DFT results

## Zn2MgSeO6 (space group #15)
r²SCAN shifted to the HSE06 gap results
direct optical absorption onset E_onset at 1 μm⁻¹: 3.57 eV
theoretical energy difference ΔE (absorption onset minus band gap): 0.07 eV
direct optical absorption onset E_onset at 10 μm⁻¹: 4.27 eV
direct absorption coefficient at 589 nm: 0.00 per μm
η_max of an ideal 0.5 μm thick solar cell (direct transitions only): 0.9 %

## Zn2As2O7 (space group C2/m)
r²SCAN shifted to the HSE06 gap results
direct optical absorption onset E_onset at 1 μm⁻¹: 4.81 eV
theoretical energy difference ΔE (absorption onset minus band gap): 0.64 eV
direct optical absorption onset E_onset at 10 μm⁻¹: 5.84 eV
direct absorption coefficient at 589 nm: 0.00 per μm
η_max of an ideal 0.5 μm thick solar cell (direct transitions only): 0.0 %

## C14H13NO5 (space group #2)
r²SCAN+rVV10 shifted to the HSE06 gap results
direct optical absorption onset E_onset at 1 μm⁻¹: 3.67 eV
theoretical energy difference ΔE (absorption onset minus band gap): 0.02 eV
direct optical absorption onset E_onset at 10 μm⁻¹: 3.81 eV
direct absorption coefficient at 589 nm: 0.00 per μm
η_max of an ideal 0.5 μm thick solar cell (direct transitions only): 0.6 %

## francium protactinium fluoride Fr2PaF6 (space group #164)
r²SCAN shifted to the HSE06 gap results
direct optical absorption onset E_onset at 1 μm⁻¹: 4.29 eV
theoretical energy difference ΔE (absorption onset minus band gap): 1.22 eV
direct optical absorption onset E_onset at 10 μm⁻¹: 5.03 eV
direct absorption coefficient at 589 nm: 0.00 per μm
η_max of an ideal 0.5 μm thick solar cell (direct transitions only): 0.4 %

## CsPbPS4 (space group Pnma)
r²SCAN+rVV10 shifted to the HSE06 gap results
direct optical absorption onset E_onset at 1 μm⁻¹: 3.36 eV
theoretical energy difference ΔE (absorption onset minus band gap): 0.16 eV
direct optical absorption onset E_onset at 10 μm⁻¹: 3.86 eV
direct absorption coefficient at 589 nm: 0.00 per μm
η_max of an ideal 0.5 μm thick solar cell (direct transitions only): 1.8 %

## CaS2C2N2 (space group #15)
r²SCAN shifted to the HSE06 gap results
direct optical absorption onset E_onset at 1 μm⁻¹: 4.87 eV
theoretical energy difference ΔE (absorption onset minus band gap): 0.27 eV
direct optical absorption onset E_onset at 10 μm⁻¹: 5.22 eV
direct absorption coefficient at 589 nm: 0.00 per μm
η_max of an ideal 0.5 μm thick solar cell (direct transitions only): 0.0 %

## potassium calcium zinc oxide K2CaZn2O4 (space group #12)
r²SCAN shifted to the HSE06 gap results
direct optical absorption onset E_onset at 1 μm⁻¹: 3.57 eV
theoretical energy difference ΔE (absorption onset minus band gap): 0.06 eV
direct optical absorption onset E_onset at 10 μm⁻¹: 4.54 eV
direct absorption coefficient at 589 nm: 0.00 per μm
η_max of an ideal 0.5 μm thick solar cell (direct transitions only): 1.0 %

## C17H18O4S (space group #4)
r²SCAN+rVV10 shifted to the HSE06 gap results
direct optical absorption onset E_onset at 1 μm⁻¹: 4.84 eV
theoretical energy difference ΔE (absorption onset minus band gap): 0.36 eV
direct optical absorption onset E_onset at 10 μm⁻¹: 5.20 eV
direct absorption coefficient at 589 nm: 0.00 per μm
η_max of an ideal 0.5 μm thick solar cell (direct transitions only): 0.0 %

## Li2OHCl (space group #62)
r²SCAN shifted to the HSE06 gap results
direct optical absorption onset E_onset at 1 μm⁻¹: 6.94 eV
theoretical energy difference ΔE (absorption onset minus band gap): 0.05 eV
direct optical absorption onset E_onset at 10 μm⁻¹: 7.79 eV
direct absorption coefficient at 589 nm: 0.00 per μm
η_max of an ideal 0.5 μm thick solar cell (direct transitions only): 0.0 %

## lithium hafnium fluoride Li5Hf2F13 (space group #12)
r²SCAN shifted to the HSE06 gap results
direct optical absorption onset E_onset at 1 μm⁻¹: 9.47 eV
theoretical energy difference ΔE (absorption onset minus band gap): 0.16 eV
direct optical absorption onset E_onset at 10 μm⁻¹: 9.89 eV
direct absorption coefficient at 589 nm: 0.00 per μm
η_max of an ideal 0.5 μm thick solar cell (direct transitions only): 0.0 %

## francium copper chloride FrCuCl2 (space group #63)
r²SCAN+rVV10 shifted to the HSE06 gap results
direct optical absorption onset E_onset at 1 μm⁻¹: 3.74 eV
theoretical energy difference ΔE (absorption onset minus band gap): 0.14 eV
direct optical absorption onset E_onset at 10 μm⁻¹: 5.20 eV
direct absorption coefficient at 589 nm: 0.00 per μm
η_max of an ideal 0.5 μm thick solar cell (direct transitions only): 0.5 %

## rubidium thallium bromide Rb3Tl2Br5 (space group #12)
r²SCAN+rVV10 shifted to the HSE06 gap results
direct optical absorption onset E_onset at 1 μm⁻¹: 4.22 eV
theoretical energy difference ΔE (absorption onset minus band gap): 0.04 eV
direct optical absorption onset E_onset at 10 μm⁻¹: 4.56 eV
direct absorption coefficient at 589 nm: 0.00 per μm
η_max of an ideal 0.5 μm thick solar cell (direct transitions only): 0.0 %